First-principles data

Formula	Space group	Functional	Result
ZnSnO2	P4mm	PBE+D3(BJ)	volume of the unit cell (4 atoms) 66.77 Å³
ilmenite-type MnGeO3	R-3	r2SCAN	volume of the unit cell (hexagonal axes, Z = 6) 312.3 Å³
HP1-SiS2	P21/c	r2SCAN	volume of the unit cell 293.0 Å³; number of atoms in the cell 12
RbIO3	R3m	r2SCAN+rVV10	volume of the unit cell (hexagonal axes, 15 atoms) 270.3 Å³
Ti3Ir2NiSi3	P-62m	MACE-MPA-0 (machine-learned potential)	volume of the unit cell 125.9 Å³; number of formula units Z 1
AlB3SbAs3	Cm	PET-OMat-S (machine-learned potential)	volume of the unit cell (16 atoms) 280.3 Å³
FrLi3Al8Sb4Te8	I-4m2	r2SCAN+D4	volume of the unit cell 1476 Å³; number of formula units Z 2
Mg2ZnCdO4	I-4	PBEsol	volume of the unit cell 204.6 Å³; number of formula units Z 2
Ti3Fe2Ru4Si3	Imm2	r2SCAN	volume of the unit cell (Z = 2) 303.5 Å³; volume per atom 12.65 Å³
Cu2CdGeTe4	I-4	r2SCAN+rVV10	volume of the unit cell 452.0 Å³; number of formula units Z 2; volume per atom 28.25 Å³
Sc3In2N5	I4/mmm	r2SCAN	volume of the unit cell 237.8 Å³; number of formula units Z 2
Sc4CGa2	I4/mmm	PBEsol	volume of the unit cell (Z = 2) 263.2 Å³; volume per atom 18.80 Å³
TaVSe5	I4mm	PBEsol	volume of the unit cell 506.7 Å³; number of formula units Z 2; volume per atom 36.19 Å³
Na2Pt3Ga5	Ibam	r2SCAN	volume of the unit cell 726.0 Å³; number of formula units Z 4; volume per atom 18.15 Å³
MnCo3	P6_3/mmc	r2SCAN	volume of the unit cell (Z = 2) 92.24 Å³; volume per atom 11.53 Å³
Al5P4As	I-4	r2SCAN	volume of the unit cell 419.8 Å³; number of formula units Z 2; volume per atom 20.99 Å³